GaAlSe3 in Cmc21 | r2SCAN+rVV10 | electron effective mass along [100] 0.28 m₀ | electron m* (∥ c) 0.34 m₀ | electron m* (∥ b) 1.5 m₀
SmFeGe in P4/nmm | PET-OMat-S (machine-learned potential) | V/N 19 Å³ per atom